ReTe2 (P-1) was studied in r2SCAN+rVV10, where its unit-cell volume equals 311.8 Å³, its number of formula units Z equals 4 and its volume per atom equals 25.98 Å³.

Within r²SCAN, LiAlO₂ (I4̄2d, no. 122) is found to have a unit cell volume (16 atoms) of 161.0 Å³ and a volume per atom of 10.06 Å³.

Within PBE, InAuO (Cmme) is found to have a volume of the unit cell (12 atoms) of 259.1 Å³.

NaCl-type YSb was studied in r²SCAN, where its unit cell volume (Z = 4) equals 239.0 Å³ and its volume per atom equals 29.88 Å³.